| formula | symmetry | case | functional | result |
|---|---|---|---|---|
| Tl2CuNiCl6 | I4/mmm | - | r2SCAN+U shifted to the HSE06 gap | ordinary refractive index at 589 nm 3.38; index of refraction for c-polarized light (589 nm) 2.34 |
| cubic Y2O3 | Ia-3 | vacancy of O next to a vacancy of O | HSE | total magnetic moment in charge state +4 0 μ_B; total magnetic moment in charge state +3 1 μ_B; total magnetic moment in charge state +2 0 μ_B; total magnetic moment in charge state +1 1 μ_B; total magnetic moment in charge state 0 0 μ_B; total magnetic moment in charge state -1 1 μ_B |